formula & space group & case & functional & result \\
\hline
BaAlF$_5$ (barium pentafluoroaluminate) & P2$_1$2$_1$2$_1$ & 300 K & r²SCAN & lattice thermal conductivity κ$_L$ in the a direction 1.9 W/(m K); phonon thermal conductivity along b 1.5 W/(m K); phonon thermal conductivity parallel to c 1.4 W/(m K) \\
Ni$_{11}$Ir & P$\bar{6}$2m & - & SevenNet-l3i5 (machine-learned potential) & VRH shear modulus G 81.19 GPa; aggregate Young's modulus Y (VRH) 218.6 GPa; elastic constant C$_{11}$ 356.2 GPa; elastic constant C$_{12}$ 198.1 GPa; elastic constant C$_{13}$ 156.1 GPa; elastic constant C$_{33}$ 403.1 GPa \\
RhSrLiF$_6$ & P312 & - & r²SCAN & electron effective mass m* 10.00 m0 \\
TmCo3B2(11-20) surface & No. 191 & terminated by a half layer of Co over TmCoB2 & r²SCAN & E$_{surf}$ 2.81 J m-2 \\